Task: estimate the HSE12s result for Ru4O5 (space group Cmcm).
Answer: computed VBM–CBM gap 0.00 eV

Q: What does DFT-HSE06 give for Cd2TcBr8 (space group C2/m)?
A: The computed VBM–CBM gap is 2.38 eV.

Task: estimate the DFT (LDA) result for CsMnSb (space group P4/nmm).
Answer: computed VBM–CBM gap 0.43 eV

Q: What does DFT-r2SCAN give for Nb5C4N (space group R-3m) (pressurized to 2.5 GPa)?
A: The computed VBM–CBM gap is 0.00 eV.

Task: estimate the r2SCAN+rVV10 result for Mg2HfSbO6 (space group R3).
Answer: computed VBM–CBM gap 0.00 eV

Task: estimate the r2SCAN0 result for strontium metavanadate (space group C2/m).
Answer: computed VBM–CBM gap 4.99 eV

Task: estimate the DFT-HSE06 result for Fe3Pt2PdNi6 (space group Pmm2) (at 10 GPa).
Answer: computed VBM–CBM gap 0.00 eV

Task: estimate the DFT-PBEsol result for Ta5Ni (space group P63/mmc).
Answer: computed VBM–CBM gap 0.00 eV

Q: What does DFT-PBEsol give for ZrCu2Sn (space group P63/mmc)?
A: The computed VBM–CBM gap is 0.00 eV.

Task: estimate the PBEsol+DMFT result for AuNi2InSn4 (space group P-3m1) (-1% isotropic strain within the (11-20) plane).
Answer: computed VBM–CBM gap 0.00 eV

Task: estimate the HSE12 result for Rb2LiScF6 (space group Fm-3m).
Answer: computed VBM–CBM gap 10.13 eV

Task: estimate the DFT-HSE06 result for Mo2TiS5Se (space group Cm) (at the lattice parameters of Hf2TiS5Se).
Answer: computed VBM–CBM gap 0.00 eV

Q: What does DFT-HSE06 give for MgGa2TeSe6 (space group C2/c)?
A: The computed VBM–CBM gap is 1.46 eV.

Q: What does r2SCAN+rVV10 give for PdCu2Sb2 (space group C2/m)?
A: The computed VBM–CBM gap is 0.00 eV.

Task: estimate the HSE03 result for TaNbNi2Si4 (space group P4mm).
Answer: computed VBM–CBM gap 0.00 eV

Q: What does DFT-HSE06 give for Ni3Zn2Si (space group Cmmm)?
A: The computed VBM–CBM gap is 0.00 eV.

Q: What does DFT-HSE06 give for Cs2ZnPb (space group P63/mmc)?
A: The computed VBM–CBM gap is 0.00 eV.

Task: estimate the GW (G0W0 from r2SCAN) result for Pd2P2O7 (space group C2/c).
Answer: computed VBM–CBM gap 2.96 eV

Task: estimate the DFT-r2SCAN result for Mg6InSn5 (space group Immm).
Answer: computed VBM–CBM gap 0.00 eV

Q: What does DFT-r2SCAN give for Zn3In2N4 (space group I-4)?
A: The computed VBM–CBM gap is 0.47 eV.

Task: estimate the DFT-r2SCAN result for MgPt5Si (space group P4/mmm).
Answer: computed VBM–CBM gap 0.00 eV

Q: What does GW (G0W0 from r2SCAN) give for AlF3 (space group Pm-3m)?
A: The computed VBM–CBM gap is 13.37 eV.
Experimentally, AlF3 (R-3c) has a band gap of 11.0 eV (approximate value).

Q: What does DFT-HSE06 give for Np2PH2Te (space group P-3m1)?
A: The computed VBM–CBM gap is 0.54 eV.

Task: estimate the DFT-r2SCAN result for Zr2Rh2BiSb (space group Pm).
Answer: computed VBM–CBM gap 1.21 eV